Calculated properties

Crystal & Space group & Theory & Result \\
\hline
Bi$_2$AuCa$_4$ & #166 & r2SCAN+rVV10 & ρλ figure of merit along the worst transport axis 31.6 ×10⁻¹⁶ Ω m² \\
Zn$_8$Au$_3$Ca$_3$ & #71 & r2SCAN & ρλ figure of merit along the worst transport axis 18.0 ×10⁻¹⁶ Ω m² \\
Sc$_4$S & #166 & r2SCAN & ρλ figure of merit along the worst transport axis 64.3 ×10⁻¹⁶ Ω m² \\
BiInLa$_6$ & #123 & r2SCAN & ρλ figure of merit along the worst transport axis 18.0 ×10⁻¹⁶ Ω m²; transport spin polarization 12 % \\
Nb2Rh3Pt3 & Pmmm & r2SCAN & ρλ figure of merit along the worst transport axis 19.1 ×10⁻¹⁶ Ω m² \\
Co$_2$Y$_2$B$_2$C & #12 & r2SCAN & ρλ figure of merit along the worst transport axis 33.4 ×10⁻¹⁶ Ω m² \\
Pt$_2$RhRu & #119 & r2SCAN & ρλ figure of merit along the worst transport axis 8.27 ×10⁻¹⁶ Ω m² \\
MnMo$_8$ & #139 & r2SCAN & ρλ figure of merit along the worst transport axis 16.9 ×10⁻¹⁶ Ω m² \\
MgIn9Bi2 & P4/mmm & r2SCAN & ρλ figure of merit along the worst transport axis 15.4 ×10⁻¹⁶ Ω m² \\
RuNbGe & #189 & r2SCAN & ρλ figure of merit along the worst transport axis 29.9 ×10⁻¹⁶ Ω m² \\
RhFeTl$_2$O$_6$ & #146 & r2SCAN+U & ρλ figure of merit along the worst transport axis 964 ×10⁻¹⁶ Ω m² \\
Pt$_9$Sc$_2$Sb & #123 & r2SCAN & ρλ figure of merit along the worst transport axis 24.7 ×10⁻¹⁶ Ω m² \\